* Re<sub>3</sub>La<sub>2</sub>O<sub>9</sub> [Imma, orthorhombic]: HSE06 largest local moment 1.29 μB, magnetization 0.00 T, energy by which FM order is favored over the best competing order -367 meV per magnetic atom
* Ga<sub>3</sub>PdV<sub>12</sub> [Pmmm, orthorhombic]: r²SCAN calculated density 7.03 g/cc
* BaIr2GeP [I4mm]: r²SCAN bulk modulus K 95 GPa
* Ba3AgSn [P21/m]: r²SCAN volume per atom 40.8 Å^3/atom
* Ni<sub>4</sub>PtFe [C2/m, monoclinic], [001], [010] shear strain component = +3.6%: PBEsol total magnetic moment per atom 0.94 μB per atom
* Mo<sub>3</sub>W<sub>4</sub>V [Immm, orthorhombic]: r²SCAN density of states at the Fermi level 0.43 per eV per atom
* MnSmSi [P4/nmm, tetragonal]: r²SCAN G-modulus 59.7 GPa, Young's modulus 144 GPa, negative ratio of transverse to axial strain 0.20, calculated density 6.38 g/cc, bulk modulus 81.2 GPa, universal anisotropy index (5G_V/G<sub>R</sub> + K<sub>V</sub>/K<sub>R</sub> − 6) 0.12
* AgLa<sub>7</sub> [Fm-3m, cubic]: r²SCAN imaginary part of the interband dielectric function at 0.5 eV 128, imaginary part of the interband dielectric function at 0.75 eV 93, imaginary part of the interband dielectric function at 1 eV 74, imaginary part of the interband dielectric function at 1.25 eV 48, imaginary part of the interband dielectric function at 1.5 eV 35, imaginary part of the interband dielectric function at 2 eV 20
* MgTi2(PO4)3 [R-3c], (11-26) surface, ending in O (out of 4 O) over 2 O, O (out of P2O), 2 Ti, PO3, half a plane of Mg, 2 P (out of P2O), 3 O (out of 4 O) and O, from the bulk band edges: r²SCAN surface electron affinity χ 4.65 eV
* Fr<sub>2</sub>NaCmF<sub>6</sub> [Fm-3m, cubic]: HSE06 calculated energy band gap 6.15 eV
* Zn<sub>4</sub>CdSe<sub>4</sub>S [Imm2, orthorhombic], Sm atom occupying a Cd lattice site, at the defect's most favorable μ limit: r²SCAN with HSE06 band edges formation energy for E<sub>F</sub> in the middle of the band gap 0.88 eV
* Ru<sub>2</sub>Sc<sub>2</sub>C<sub>3</sub> [C2/m, monoclinic]: r²SCAN bulk modulus K 180 GPa
* PdBaGe<sub>3</sub> [I4mm, tetragonal]: r²SCAN bulk modulus K 75 GPa
* ScInTeO6 [P312]: r²SCAN stiffness coefficient c<sub>11</sub> 310 GPa, stiffness coefficient c<sub>12</sub> 149 GPa, stiffness coefficient c<sub>13</sub> 105 GPa, stiffness coefficient c<sub>33</sub> 199 GPa, stiffness coefficient c<sub>44</sub> 87.4 GPa, stiffness coefficient c<sub>15</sub> -0.1 GPa
* NpPb<sub>2</sub>AgS<sub>5</sub> [Cmc2<sub>1</sub>, orthorhombic]: r²SCAN+rVV10 4d orbital population per Ag atom (occupied states) 9.7, occupied Ag 4d band center relative to the valence band maximum -3.48 eV, 6s orbital population per Pb atom (occupied states) 1.9, occupied Pb 6s band center relative to the valence band maximum -6.96 eV, 6p orbital population per Pb atom (occupied states) 1.5, 6d orbital population per Np atom (occupied states) 2.6
* Sb<sub>2</sub>SiSe<sub>7</sub> [P2<sub>1</sub>, monoclinic]: r²SCAN+rVV10 energy of exfoliation 22.7 meV/Å²
* Al<sub>2</sub>InPSb<sub>2</sub> [P3m1, trigonal], (11-20) slab, 8.5 Å thin film: HSE06 surface electron affinity χ 3.88 eV
* Rb3NpF6 [P21/c]: HSE06 calculated energy band gap 2.43 eV
* Pb4Hg2SnTe7 [R3m]: MACE-MPA-0 (machine-learned potential) lowest ω<sub>opt</sub>(Γ) (< 0 if imaginary) -26.15 cm^-1
* Pd<sub>2</sub>Y<sub>3</sub>La [Pmc2<sub>1</sub>, orthorhombic]: r²SCAN imaginary part of the interband dielectric function at 0.5 eV 79, imaginary part of the interband dielectric function at 0.75 eV 39, imaginary part of the interband dielectric function at 1 eV 22, imaginary part of the interband dielectric function at 1.25 eV 23, imaginary part of the interband dielectric function at 1.5 eV 22, imaginary part of the interband dielectric function at 2 eV 16
* P21/c Pd7Se2(100) on R-3m CsICl2(01-12): r²SCAN+rVV10 (remark: this method failed a lab check: work of separation) work of separation (WoS) 1.02 J/m^2
* Co4BP3 [Pm]: r²SCAN mean imaginary part of the interband dielectric function from 800 to 2500 nm 9.4
* SnGeO<sub>4</sub> [Cmmm, orthorhombic], (110) slab, terminated by O over Sn, from the bulk band edges: HSE06 surface ionization energy 9.42 eV
* Sn<sub>2</sub>GeSe<sub>3</sub> [P3m1, trigonal], (11-20) slab, 6.2 Å thin film: HSE06 surface ionization energy 4.92 eV
* Ga<sub>2</sub>In<sub>2</sub>Mg [P4/mbm, tetragonal]: r²SCAN volume-normalized absorption cross section of a small nanosphere in water (400–700 nm) 4.9 μm²/μm³, volume-normalized absorption cross section of a small nanosphere in water (700–1350 nm) 1.4 μm²/μm³
* Au2KPSe4 [I222]: LDA average electron effective mass 0.32 m_0
* RhMgBa<sub>2</sub>O<sub>6</sub> [Fm-3m, cubic]: r²SCAN shifted to the HSE06 gap α at 589 nm (direct transitions only) 39 per μm, photovoltaic efficiency limit of a 0.5 μm film from direct optical transitions 22.3 %
* AlRhFeTi [F-43m, cubic], valence-band holes: r²SCAN with spin–orbit coupling (remark: The undoped crystal's own electrons and holes change the coefficient by 10 μV/K or more up to 10¹⁹ per cm³ at 600 K and up to 10²⁰ at 900 K, and the second set's often at heavier doping and lower temperature too. Those values hang on the gap, and on giving electrons and holes the same relaxation time. HSE06 gives these bands a gap of 1.28 eV) highest power factor normalised by the relaxation time at 300 K 9.9 ×10¹⁰ W/(m K² s), highest power factor normalised by the relaxation time at 600 K 24 ×10¹⁰ W/(m K² s), highest power factor normalised by the relaxation time at 900 K 40 ×10¹⁰ W/(m K² s)
* Al<sub>3</sub>PtY<sub>3</sub>Ge<sub>2</sub> [P-62m, hexagonal]: r²SCAN bulk resistivity times mean free path along the axis where the product is largest 28.2 ×10⁻¹⁶ Ω m²
* amorphous 95.8HfO<sub>2</sub>–4.2La<sub>2</sub>O<sub>3</sub> (mol%): r²SCAN+rVV10 (remark: a learned potential made the glass) average Z*(Hf) 4.98 e, average Z*(La) 4.36 e, average Z*(O) -2.51 e
* Ga<sub>2</sub>InBAs<sub>4</sub> [R3m, rhombohedral], biaxially strained by -1.6% in the (0001) plane: HISS (remark: doubtful) calculated energy band gap 0.49 eV
* C<sub>11</sub>H<sub>18</sub>N<sub>8</sub>O<sub>3</sub> [Pmn2<sub>1</sub>, orthorhombic]: r²SCAN+rVV10 average electron effective mass 19.00 m_0